Calculated properties

MACE-MPA-0 (machine-learned potential) gives TiBiAl2O6 (#123) a unit cell volume of 104.3 Å³ and a number of atoms in the cell of 10.
r²SCAN+D4 predicts that Bi3Sb (#160) has a conventional cell volume (hexagonal axes) of 416.0 Å³, a number of atoms in the cell of 12 and a volume per atom of 34.67 Å³.
GGA-PBE predicts that CuAu-I ordered GaInAs2 (P-4m2) has a volume of the conventional unit cell of 106.5 Å³ and a number of formula units Z of 1.
r²SCAN predicts that ordered Hf0.5Ti0.5VS4 (#35) has a conventional cell volume of 470.1 Å³, a number of atoms in the cell of 24 and a volume per atom of 19.59 Å³.
r²SCAN predicts that RbNaF2 (#123) has a cell volume of 74.01 Å³, a number of formula units Z of 1 and a volume per atom of 18.50 Å³.
MACE-MPA-0 (machine-learned potential) predicts that infinite-layer CaCuO2 has a volume of the conventional unit cell (4 atoms) of 48.39 Å³.
r²SCAN predicts that Mg4Hg4SeSTe6 (#8) has a cell volume of 1042 Å³, a number of formula units Z of 2 and a volume per atom of 32.55 Å³.
GFN1-xTB (tight binding) predicts that ordered InP0.5As0.5 (#8) has a volume of the unit cell of 654.2 Å³, a number of atoms in the cell of 24 and a volume per atom of 27.26 Å³.
PET-OMAD-S+D3(BJ) (machine-learned potential) predicts that HfSi7C8 (#6) has a unit cell volume of 172.8 Å³ and a number of atoms in the cell of 16.
GGA-PBE predicts that tetragonal WSi2 has a volume of the unit cell (6 atoms) of 81.76 Å³.
PET-OMat-S (machine-learned potential) gives Sr2SnSbP (#8) a unit cell volume of 637.1 Å³ and a number of atoms in the cell of 20.
r²SCAN+rVV10 gives BiScS2 (#156) a volume of the unit cell of 94.72 Å³ and a number of formula units Z of 1.